First-principles data

Crystal  Space group  Case  Functional  Remark  Result
Y$_{2}$Mo$_{4}$O$_{15}$  #14  H interstitial ($\mathrm{H_{i}}$)  r2SCAN with HSE06 band edges  further charges may be stable  emission width at 300 K (hole capture at charge 0) 0.76 eV
Ba$_{2}$LaSbO$_{6}$  #148  Si replacing Sb ($\mathrm{Si_{Sb}}$)  r2SCAN with HSE06 band edges  -  emission width at 300 K (electron capture at charge 0) 0.71 eV
kiddcreekite Cu$_{6}$SnWS$_{8}$  -  Mg replacing Cu ($\mathrm{Mg_{Cu}}$)  r2SCAN with HSE06 band edges  further charges may be stable  emission width at 300 K (hole capture at charge 0) 0.21 eV
zirconium oxide (ZrO$_{2}$)  #29  Cu replacing Zr ($\mathrm{Cu_{Zr}}$)  HSE06  further charges may be stable  emission width at 300 K (hole capture at charge -3) 0.77 eV
Zn$_{2}$AlO$_{2}$N  #36  antisite N on the O sublattice ($\mathrm{N_{O}}$)  r2SCAN with HSE06 band edges  -  emission width at 300 K (electron capture at charge 0) 0.46 eV
ferroelectric orthorhombic hafnium dioxide  -  Mo replacing Hf ($\mathrm{Mo_{Hf}}$)  DD-RSH-CAM  further charges may be stable  emission width at 300 K (hole capture at charge -1) 0.75 eV
bismuth(III) selenite (Bi$_{2}$(SeO$_{3}$)$_{3}$)  #14  F replacing O ($\mathrm{F_{O}}$), at (0.06, 0.05, 0.43) on a 4e lattice site  r2SCAN with HSE06 band edges  -  emission width at 300 K (hole capture at charge 0) 0.73 eV
zinc-blende ZnS  -  Eu replacing Zn ($\mathrm{Eu_{Zn}}$)  HSE06  -  emission width at 300 K (electron capture at charge +1) 0.35 eV
Sr$_{4}$As$_{2}$O  #139  N replacing O ($\mathrm{N_{O}}$)  r2SCAN+rVV10 with HSE06 band edges  further charges may be stable  emission width at 300 K (electron capture at charge 0) 0.31 eV
Ba$_{3}$(VO)$_{2}$(PO$_{4}$)$_{4}$  #2  Si replacing vanadium ($\mathrm{Si_{V}}$)  r2SCAN with HSE06 band edges  -  emission width at 300 K (hole capture at charge -1) 0.70 eV
MgGe2O5  P-1  O vacancy, site 2i at 0.12 0.95 0.25  r2SCAN with HSE06 band edges  further charges may be stable  emission width at 300 K (hole capture at charge 0) 0.73 eV
Ca3WO6  R-3  Ni on W's site, site 3a at 0 0 0  r2SCAN with HSE06 band edges  -  emission width at 300 K (electron capture at charge -1) 0.59 eV
Mg2SiSe4  Pnma  Se on Si's site  r2SCAN with HSE06 band edges  -  emission width at 300 K (hole capture at charge -1) 0.51 eV
ordered In$_{0.25}$Al$_{0.75}$N  #8  antisite N on the Al sublattice ($\mathrm{N_{Al}}$), Wyck. 2a, frac. coords. 0.5 0 0.5  r2SCAN with HSE06 band edges  further charges may be stable  emission width at 300 K (electron capture at charge +1) 0.54 eV
Sr2InTaO6  P21/c  Ta on In's site  r2SCAN with HSE06 band edges  further charges may be stable  emission width at 300 K (hole capture at charge +1) 0.64 eV
cadmium(II) selenide (CdSe)  #186  Ni replacing Cd ($\mathrm{Ni_{Cd}}$), Wyck. 2a, frac. coords. 0 0 0  r2SCAN+rVV10 with HSE06 band edges  -  emission width at 300 K (electron capture at charge +1) 0.27 eV